| formula | symmetry | functional | result |
|---|---|---|---|
| MnCu<sub>3</sub>Li<sub>3</sub>O<sub>8</sub> | No. 166 | r2SCAN meta-GGA | distance between the nearest manganese and oxygen atoms 1.88 Å; distance between the nearest copper and oxygen atoms 1.98 Å; distance between the nearest lithium and oxygen atoms 2.11 Å |
| Mg<sub>5</sub>Rb<sub>2</sub>As<sub>4</sub> | No. 63 | r2SCAN+rVV10 | distance between the nearest magnesium and arsenic atoms 2.61 Å; distance between the nearest rubidium and arsenic atoms 3.48 Å |
| C<sub>16</sub>H<sub>18</sub>O<sub>2</sub> | No. 15 | r2SCAN+rVV10 | distance between the nearest carbon and hydrogen atoms 1.08 Å; distance between the nearest carbon and oxygen atoms 1.36 Å; shortest C–C distance 1.38 Å |
| NbCoIrAl | F-43m | r2SCAN meta-GGA | distance between the nearest cobalt and aluminum atoms 2.65 Å; distance between the nearest niobium and iridium atoms 2.65 Å |
| MnInB<sub>2</sub>F<sub>8</sub> | No. 164 | r2SCAN+U | distance between the nearest boron and fluorine atoms 1.38 Å; distance between the nearest manganese and fluorine atoms 2.26 Å; distance between the nearest manganese and indium atoms 3.13 Å |
| Ta<sub>2</sub>LaO<sub>5</sub>N | No. 7 | r2SCAN meta-GGA | distance between the nearest tantalum and nitrogen atoms 1.87 Å; distance between the nearest tantalum and oxygen atoms 1.90 Å; distance between the nearest lanthanum and oxygen atoms 2.41 Å |
| ordered Hf<sub>2.5</sub>Zr<sub>1.5</sub>N | No. 72 | r2SCAN meta-GGA | distance between the nearest hafnium and nitrogen atoms 2.22 Å; distance between the nearest zirconium and nitrogen atoms 2.29 Å; distance between the nearest hafnium and zirconium atoms 3.16 Å |
| Ba3TeO4Cl2 | Amm2 | r2SCAN meta-GGA | distance between the nearest tellurium and oxygen atoms 1.99 Å; distance between the nearest barium and oxygen atoms 2.57 Å; distance between the nearest barium and chlorine atoms 3.30 Å |